Simulation summary

HoOsGeH (space group P4/nmm)
functional: hybrid DFT (HSE06)
remark: 4f moments left out
magnetic moment per formula unit: 0.00 μB

Ni2MoO6 (space group P-3)
functional: r2SCAN+U
magnetic moment per formula unit: 0.00 μB

intermetallic Hf5NiAl3 (space group P63/mcm)
functional: DFT (r2SCAN)
magnetic moment per formula unit: 1.76 μB

calcium bismuth antimonide (Ca3Bi2Sb) (space group P63/mcm)
functional: DFT (r2SCAN)
magnetic moment per formula unit: 0.00 μB

intermetallic Ni5Sn (space group Cmmm)
functional: r2SCAN+rVV10
magnetic moment per formula unit: 1.96 μB

scandium indium aluminum oxide (ScInAl2O6) (space group R3)
functional: DFT (r2SCAN)
magnetic moment per formula unit: 0.00 μB

titanium cobalt boride (Ti3Co5B2) (space group P4/mbm)
functional: DFT (PBE)
magnetic moment per formula unit: 0.00 μB

strontium magnesium tin sulfide (SrMgSnS4) (space group I-4)
functional: DFT (PBE)
magnetic moment per formula unit: 0.00 μB

Gd2PdAuSe5 (space group P-1)
functional: r2SCAN+rVV10
remark: the magnetic order is undecided
magnetic moment per formula unit: 0.00 μB

intermetallic Pd2Pt2Ni3 (space group Cmmm)
functional: DFT (PBEsol)
remark: another spin order may be lower
magnetic moment per formula unit: 2.94 μB

barium iron rhodium oxide (Ba2FeRhO6) (space group Fm-3m)
functional: r2SCAN+U
magnetic moment per formula unit: 7.0 μB

cadmium zinc oxide (CdZn2O3) (space group Cc)
functional: DFT (r2SCAN)
magnetic moment per formula unit: 0.00 μB